1. LaNi2P2 (I4/mmm): DFT-r2SCAN highest mode slope 3.9 cm-1/GPa, highest mode Gruneisen parameter 1.18, bulk modulus 98 GPa
2. cubic Fe2Al3Si (Fd-3m): DFT-r2SCAN highest mode slope 5.2 cm-1/GPa, highest mode Gruneisen parameter 1.69, least Gruneisen parameter of modes from 50 cm-1 0.87, bulk modulus 134 GPa
3. hexagonal Ti2Si (P-62m): DFT-r2SCAN highest mode slope 3.3 cm-1/GPa, highest mode Gruneisen parameter 1.02, least Gruneisen parameter of modes from 50 cm-1 0.6, bulk modulus 145 GPa
4. trigonal Ba3HfSn2O9 (P-3m1): DFT-r2SCAN highest mode slope 7.5 cm-1/GPa, highest mode Gruneisen parameter 1.56, least Gruneisen parameter of modes from 50 cm-1 0.1, bulk modulus 163 GPa
5. rhombohedral BaNi2(PO4)2 (R-3): r²SCAN+U highest mode slope 6.6 cm-1/GPa, highest mode Gruneisen parameter 0.40, least Gruneisen parameter of modes from 50 cm-1 0.0, bulk modulus 71 GPa
6. TeSe2 (R-3m): r²SCAN+rVV10 highest mode slope 3.4 cm-1/GPa, highest mode Gruneisen parameter 0.40, least Gruneisen parameter of modes from 50 cm-1 0.2, bulk modulus 26 GPa
7. hexagonal BaAgP (P63/mmc): r²SCAN+rVV10 highest mode slope 8.8 cm-1/GPa, highest mode Gruneisen parameter 2.23, least Gruneisen parameter of modes from 50 cm-1 0.3, bulk modulus 58 GPa
8. orthorhombic Co2Ge (Pnma): DFT-r2SCAN highest mode slope 2.9 cm-1/GPa, highest mode Gruneisen parameter 1.83, least Gruneisen parameter of modes from 50 cm-1 1.4, bulk modulus 197 GPa